DFT results

formula  space group  system  functional  remark  result
monoclinic Pb3Zn2CdS3Se3  Cm  -  MACE-MPA-0 (machine-learned potential)  -  lowest optical-branch frequency at the BZ center (negative for an imaginary mode) 17.71 1/cm
cubic Cs3SO4Cl  P-43m  -  DFT (PBEsol)  -  lowest optical-branch frequency at the BZ center (negative for an imaginary mode) -26.16 1/cm; average electronic part of the relative permittivity 2.413; polarization-averaged long-wavelength refractive index 1.553; ne − no 0.000
triclinic Na2LiInBr2Cl4  P1  -  r2SCAN meta-GGA  -  lowest optical-branch frequency at the BZ center (negative for an imaginary mode) 50.76 1/cm; average electronic part of the relative permittivity 2.728; polarization-averaged long-wavelength refractive index 1.651
ZnHgTi2O6  R3  +1.2% uniaxial strain along [0001]  r2SCAN meta-GGA  -  lowest optical-branch frequency at the BZ center (negative for an imaginary mode) 85.44 1/cm; average electronic part of the relative permittivity 5.816; polarization-averaged long-wavelength refractive index 2.412; ne − no -0.177
orthorhombic Sc6AlN7  Immm  +0.8% equibiaxial strain in (001)  DFT (PBEsol)  -  lowest optical-branch frequency at the BZ center (negative for an imaginary mode) -57.92 1/cm
orthorhombic K2AuBr2Cl2  Cmmm  -1.5% equibiaxial strain in (001)  PET-OMAD-S (machine-learned potential)  -  lowest optical-branch frequency at the BZ center (negative for an imaginary mode) 50.20 1/cm
In2AlAsSb2  I-4m2  -  DFT (PBEsol)  -  lowest optical-branch frequency at the BZ center (negative for an imaginary mode) 45.30 1/cm
monoclinic Ta10ZrV  C2/m  -  DFT (PBEsol)  -  lowest optical-branch frequency at the BZ center (negative for an imaginary mode) 71.86 1/cm
tetragonal CaCrMnP2  I-4m2  -1.5% equibiaxial strain in (100)  r2SCAN meta-GGA  doubtful  lowest optical-branch frequency at the BZ center (negative for an imaginary mode) 152.1 1/cm
Zn3SnO  Pm-3m  -  DFT-LDA  -  lowest optical-branch frequency at the BZ center (negative for an imaginary mode) -140.1 1/cm
TiPS  Immm  -  r2SCAN meta-GGA  -  lowest optical-branch frequency at the BZ center (negative for an imaginary mode) 165.5 1/cm
orthorhombic In4AlPAs4  Imm2  +1% uniaxial deformation along [100]  PET-OMAD-S (machine-learned potential)  -  lowest optical-branch frequency at the BZ center (negative for an imaginary mode) 43.33 1/cm
MoNi3  Pmmm  -  DFT (PBEsol)  -  lowest optical-branch frequency at the BZ center (negative for an imaginary mode) 113.7 1/cm; electron mean free path at 300 K 5.123 nm
monoclinic ZnH4O2Br2  C2/m  -  DFT (PBEsol)  -  lowest optical-branch frequency at the BZ center (negative for an imaginary mode) -71.46 1/cm; average electronic part of the relative permittivity 3.315; polarization-averaged long-wavelength refractive index 1.821
IrPdCuGa  F-43m  -  PET-OMat-S (machine-learned potential)  -  lowest optical-branch frequency at the BZ center (negative for an imaginary mode) 140.5 1/cm
monoclinic C12H4Br4O2  P21/c  -  HSE06+D3(BJ)  -  lowest optical-branch frequency at the BZ center (negative for an imaginary mode) 32.12 1/cm